First-principles data

compound; symmetry; functional; electric field gradient V_zz at Ba [×10²¹ V/m²]; (V_xx − V_yy)/V_zz at the Ba site; absolute value of the nuclear quadrupole coupling constant of barium [MHz]; max. NQR freq. (Ba) [MHz]; electric field gradient V_zz at Sr [×10²¹ V/m²]
PtPdSrBa; Amm2, no. 38; DFT (r2SCAN); 1.81; 0.22; 10.3; 5.20; -3.95